Formula & Symmetry & Theory & DOS(E$_F$) [per eV per atom] \\
\hline
CrTe2 & Cmce & r²SCAN+rVV10 & 0.44 \\
Sc$_2$Pt$_2$GaGe$_3$ & #8 & DFT-r2SCAN & 0.22 \\
CoPd$_2$Pt$_5$ & #139 & DFT-r2SCAN & 1.06 \\
BaNdCo$_2$O$_5$ & #123 & r²SCAN+U & 0.11 \\
Ta$_2$TeSe$_3$ & #187 & r²SCAN+rVV10 & 0.46 \\
CuPtSbS$_2$ & #36 & DFT-r2SCAN & 0.066 \\
CaCu2ZnGa & Imm2 & DFT-r2SCAN & 0.42 \\
Ti2MoFe & Pmma & DFT-r2SCAN & 0.99 \\
Ti$_2$CuZn & #225 & DFT-r2SCAN & 0.79 \\
Ca3Au8Al3 & C2/m & DFT-r2SCAN & 0.37 \\
Ca4GaBi & C2/c & DFT-r2SCAN & 0.18 \\
YInGe$_2$ & #123 & DFT-r2SCAN & 0.45 \\
Y$_4$CuGa & #15 & DFT-r2SCAN & 0.76 \\
SrMgPt$_2$Zn$_2$ & #164 & DFT-r2SCAN & 0.34 \\
Mg$_2$CoIn$_3$ & #194 & DFT-r2SCAN & 0.40 \\
Pd$_3$Ga & #127 & DFT-r2SCAN & 0.45 \\
AuGeAs2 & I-42d & DFT-r2SCAN & 0.40 \\
Y$_3$Fe$_8$Al & #160 & DFT-r2SCAN & 0.65 \\
YRhPt2Si2 & P-3m1 & DFT-r2SCAN & 0.31 \\
Y6Rh2Ge & Immm & DFT-r2SCAN & 0.58 \\
Ba$_2$Ca$_3$Al$_5$Si$_5$ & #187 & DFT-r2SCAN & 0.39 \\
LaTiIr$_2$Al & #119 & DFT-r2SCAN & 0.71 \\
LiBa$_2$Cu$_3$Sb$_4$ & #115 & DFT-r2SCAN & 0.35 \\
YMg2Au4Sn & R-3m & DFT-r2SCAN & 0.34 \\
Y$_2$RuGa & #123 & DFT-r2SCAN & 0.43 \\
La$_{12}$Ni$_6$Zn & #204 & DFT-r2SCAN & 0.90 \\
Nb$_3$Co$_5$ & #65 & DFT-r2SCAN & 0.52 \\
TlAuPaTe$_4$ & #11 & r²SCAN+rVV10 & 0.23 \\
ScOsB$_2$ & #62 & DFT-r2SCAN & 0.32 \\
Hf$_3$CP & #63 & DFT-r2SCAN & 0.34 \\
FeRhIr & #107 & DFT-r2SCAN & 0.96 \\
alpha-Ta5Si3 & I4/mcm & DFT-r2SCAN & 0.33 \\